According to DFT-r2SCAN, MgPdPt2B in P4/mmm has a DOS at E_F with SOC of 0.46 per eV per atom.